Simulation summary

Sr6LaPd17 (R3m), neutral Pd vacancy
functional: r²SCAN
total magnetic moment change ΔM upon vacancy formation: 0.00 μ_B

V₄BaO₉ (P2/c, no. 13), neutral vanadium vacancy
functional: r²SCAN+U
total magnetic moment change ΔM upon vacancy formation: 1 μ_B

Pd₂Mn (Pnma, no. 62), neutral manganese vacancy
functional: r²SCAN
total magnetic moment change ΔM upon vacancy formation: 4.92 μ_B

ZnNiSi2O6 (C2/c), neutral O vacancy
functional: r²SCAN+U
total magnetic moment change ΔM upon vacancy formation: 0.00 μ_B

NbCu₂KSe₄ (Ama2, no. 40), neutral copper vacancy
functional: r²SCAN
total magnetic moment change ΔM upon vacancy formation: 0.00 μ_B

Ga3O3(AsO4) (R3m), neutral O vacancy
functional: r²SCAN
total magnetic moment change ΔM upon vacancy formation: 0.00 μ_B

silver niobium oxide (R3c, no. 161), neutral oxygen vacancy
functional: r²SCAN
total magnetic moment change ΔM upon vacancy formation: 0.00 μ_B

aluminium tantalate (C2/m, no. 12), neutral aluminum vacancy
functional: r²SCAN+rVV10
total magnetic moment change ΔM upon vacancy formation: 1 μ_B

AlGaLi₂O₄ (Imma, no. 74), neutral oxygen vacancy
functional: r²SCAN
total magnetic moment change ΔM upon vacancy formation: 0.00 μ_B

W₈Sn₈O₃₃ (P1, no. 1), neutral oxygen vacancy
functional: r²SCAN+U
total magnetic moment change ΔM upon vacancy formation: 0.00 μ_B

Y8Ir24B5 (Pm-3m), neutral Y vacancy
functional: r²SCAN
total magnetic moment change ΔM upon vacancy formation: 0.00 μ_B

Hf₆ON₂ (P3̄1m, no. 162), neutral nitrogen vacancy
functional: r²SCAN
total magnetic moment change ΔM upon vacancy formation: 0.00 μ_B

BeOs₃Y₂Si₄ (P4̄m2, no. 115), neutral yttrium vacancy
functional: r²SCAN
total magnetic moment change ΔM upon vacancy formation: 0.00 μ_B

WSn₃O₆ (C2/c, no. 15), neutral oxygen vacancy
functional: r²SCAN
total magnetic moment change ΔM upon vacancy formation: 0.00 μ_B

manganese antimonate (P321, no. 150), neutral oxygen vacancy
functional: r²SCAN+U
total magnetic moment change ΔM upon vacancy formation: 0.00 μ_B